{"formula": "Al1 Ba1 Pd1 Sr1", "sg": "R3m, rhombohedral", "xc": "HSEsol", "DOS within ~0.2 eV of EF [states/eV per atom]": 0.800, "average band velocity magnitude at EF [10⁵ m/s]": 3.997}
{"formula": "WAlS4", "sg": "Cmmm", "xc": "r²SCAN-L", "DOS within ~0.2 eV of EF [states/eV per atom]": 0.601}
{"formula": "zirconium ditelluride (ZrTe₂)", "sg": "R3̄m, rhombohedral", "case": "-1.2% axial strain in the [112̄0] direction", "xc": "rVV10", "DOS within ~0.2 eV of EF [states/eV per atom]": 0.311, "average band velocity magnitude at EF [10⁵ m/s]": 4.662, "E_strained − E_unstrained [meV per atom]": 0.797, "uniaxial stress (+ tensile, − compressive) [GPa]": -0.649}
{"formula": "RuCoPbO6", "sg": "P312", "xc": "DFT (r2SCAN)", "DOS within ~0.2 eV of EF [states/eV per atom]": 0.288, "degree of spin polarisation around EF [%]": 77.10, "maximum site-projected spin moment [μ_B]": 1.145}
{"formula": "Ti2 Zn1", "sg": "P6₃/mmc, hexagonal", "case": "at the lattice parameters of Ti₂Al", "xc": "DFT (r2SCAN)", "remark": "doubtful: the cells may be in different spin or electronic states, so their differences needn't come from the stated change", "DOS within ~0.2 eV of EF [states/eV per atom]": 0.439, "isotropically averaged Drude plasma energy [eV]": 1.882, "bare in-plane plasma frequency ωp,ab [eV]": 1.775, "intraband plasma energy for polarisation parallel to the c axis [eV]": 2.080, "(ρλ)_avg over directions [10⁻¹⁶ Ω m²]": 44.24, "in-plane ρλ product [10⁻¹⁶ Ω m²]": 52.64}
{"formula": "Tl6 Zr1", "sg": "Fm3̄m, cubic", "case": "at the lattice parameters of ZrIn₆", "xc": "hybrid DFT (HSE06)", "remark": "doubtful", "DOS within ~0.2 eV of EF [states/eV per atom]": 0.452}
{"formula": "La4O", "sg": "Pm-3m", "xc": "HSEsol", "DOS within ~0.2 eV of EF [states/eV per atom]": 0.848}
{"formula": "C2 Sn2 Ti3 V1", "sg": "P3m1, trigonal", "xc": "MS1", "DOS within ~0.2 eV of EF [states/eV per atom]": 0.538}
{"formula": "SbAl2NAs2", "sg": "Imm2", "xc": "hybrid DFT (HSE06)", "DOS within ~0.2 eV of EF [states/eV per atom]": 0.220}
{"formula": "Mg3La3Pt2Ag", "sg": "P-62m", "xc": "DFT (PBEsol)", "DOS within ~0.2 eV of EF [states/eV per atom]": 0.732}
{"formula": "ordered Ba₀.₅Sr₀.₅NbO₃", "sg": "Fm3̄m, cubic", "xc": "hybrid DFT (HSE06)", "DOS within ~0.2 eV of EF [states/eV per atom]": 0.207}
{"formula": "NiSbSn", "sg": "R-3m", "xc": "DFT (LDA)", "DOS within ~0.2 eV of EF [states/eV per atom]": 0.526}
{"formula": "C3 Mo2 Nb1 Ta1", "sg": "R3m, rhombohedral", "xc": "rev-vdW-DF2", "DOS within ~0.2 eV of EF [states/eV per atom]": 0.474}
{"formula": "Ag2 Nb1 V3 W2", "sg": "Pmm2, orthorhombic", "case": "at 3 GPa", "xc": "DFT (PBEsol)", "DOS within ~0.2 eV of EF [states/eV per atom]": 1.020}
{"formula": "Ni3Au3Ga2", "sg": "Pmmm", "xc": "DFT (LDA)", "DOS within ~0.2 eV of EF [states/eV per atom]": 0.468}
{"formula": "Hf3S4Te2", "sg": "C2/m", "case": "-2% biaxial strain in the (100) plane", "xc": "HSE06+D3(BJ)", "DOS within ~0.2 eV of EF [states/eV per atom]": 0.092, "E_strained − E_unstrained [meV per atom]": 5.062, "mean biaxial stress (tension positive) [GPa]": -1.649}